Computed values

We ran PET-OMat-S (machine-learned potential) on Ag2MgSrSi2 in P-3m1 and found that its elastic tensor component C44 is 22.08 GPa, its polycrystalline Poisson's ratio ν (Hill average) is 0.307, its longitudinal wave speed cL in a polycrystal is 4.320 km s⁻¹, its transverse sound velocity vt of the polycrystalline aggregate is 2.280 km s⁻¹ and its Debye temperature (elastic) is 274.5 K.
When AlTi3Ni3Ru in R3m is calculated with SevenNet-0 (machine-learned potential), the elastic tensor component C44 is 30.92 GPa, the polycrystalline Poisson's ratio ν (Hill average) is 0.406, the longitudinal wave speed cL in a polycrystal is 5.265 km s⁻¹, the transverse sound velocity vt of the polycrystalline aggregate is 2.094 km s⁻¹ and the Debye temperature (elastic) is 296.0 K.